Calculated properties

Ba₂Nb₂O₇ [Cmc2₁] (at 300 K) was studied in r2SCAN, where its cubic forces at classical thermal displacements percent of harmonic equals 15, its four phonon percent of heat carrying phonons scattering equals 9 and its tunnelling percent of conductivity equals 23.
Within r2SCAN, BaPtH₄ [Immm] (at 300 K) is found to have a cubic forces at classical thermal displacements percent of harmonic of 20.
Ni₂GeSi [P2₁/m] (at 600 K) was studied in r2SCAN, where its cubic forces at classical thermal displacements percent of harmonic equals 26, its four phonon percent of heat carrying phonons scattering equals 8 and its tunnelling percent of conductivity equals 8.
GeIrSe [P2₁] (at 600 K) was studied in r2SCAN, where its cubic forces at classical thermal displacements percent of harmonic equals 18, its four phonon percent of heat carrying phonons scattering equals 4 and its tunnelling percent of conductivity equals 1.
hexagonal antiperovskite Ba₃SbN [P6₃/mmc] (at 300 K) was studied in r²SCAN+rVV10, where its cubic forces at classical thermal displacements percent of harmonic equals 17, its four phonon percent of heat carrying phonons scattering equals 14 and its tunnelling percent of conductivity equals 9.
Within r²SCAN+rVV10, ZnIn₂Se₃S [P1] (at 600 K) is found to have a cubic forces at classical thermal displacements percent of harmonic of 28, a four phonon percent of heat carrying phonons scattering of 17 and a tunnelling percent of conductivity of 4.
Within r2SCAN, Mg2GaCr3S8 [R-3m] (at 300 K) is found to have a cubic forces at classical thermal displacements percent of harmonic of 17, a four phonon percent of heat carrying phonons scattering of 5 and a tunnelling percent of conductivity of 3.
Within r²SCAN+rVV10, In₃AlSb₄ [P4̄3m] (at 300 K) is found to have a cubic forces at classical thermal displacements percent of harmonic of 18, a four phonon percent of heat carrying phonons scattering of 20 and a tunnelling percent of conductivity of 1.
Tb₃Au₃Sb₄ [I4̄3d] (at 300 K) was studied in r2SCAN, where its cubic forces at classical thermal displacements percent of harmonic equals 20, its four phonon percent of heat carrying phonons scattering equals 5 and its tunnelling percent of conductivity equals 9.
W3MoS8 [P-6m2] (at 300 K) was studied in r²SCAN+rVV10, where its cubic forces at classical thermal displacements percent of harmonic equals 12, its four phonon percent of heat carrying phonons scattering equals 4 and its tunnelling percent of conductivity equals 0.00.
half-Heusler GdPtSb (at 600 K) was studied in r2SCAN, where its cubic forces at classical thermal displacements percent of harmonic equals 23, its four phonon percent of heat carrying phonons scattering equals 16 and its tunnelling percent of conductivity equals 5.
Within r2SCAN, TaNbO₅ [Cc] (at 600 K) is found to have a cubic forces at classical thermal displacements percent of harmonic of 19, a four phonon percent of heat carrying phonons scattering of 18 and a tunnelling percent of conductivity of 45.